We ran MACE-MPA-0 (machine-learned potential) on SbAlAs2 in P3m1 and found that its unit-cell volume is 127.0 Å³ and its number of atoms in the cell is 4. We ran DFT (r2SCAN) on orthorhombic Sc3Ni2Zn3 in Cmcm, #63 and found that its unit-cell volume is 528.6 Å³, its number of formula units Z is 4 and its volume per atom is 16.52 Å³. We ran DFT (r2SCAN) on tetragonal NbNiPt in I4mm, #107 and found that its unit-cell volume (6 atoms) is 88.08 Å³ and its volume per atom is 14.68 Å³. When MgTe2 in I4/mcm is calculated with DFT (PBEsol), the unit-cell volume (Z = 4) is 321.4 Å³ and the volume per atom is 26.79 Å³. When tetragonal LiZn2AlSe4 in I-42m, #121 is calculated with DFT (PBEsol), the unit-cell volume is 359.6 Å³ and the number of atoms in the cell is 16. When AgS2IO8 in C2/m is calculated with r2SCAN+rVV10, the unit-cell volume (24 atoms) is 330.5 Å³ and the volume per atom is 13.77 Å³. We ran r2SCAN+rVV10 on Ca3SiO in Pm-3m and found that its unit-cell volume (Z = 1) is 102.6 Å³. We ran DFT (PBE) on tetragonal FeO in P4/nmm, #129 and found that its unit-cell volume (4 atoms) is 39.32 Å³ and its volume per atom is 9.830 Å³.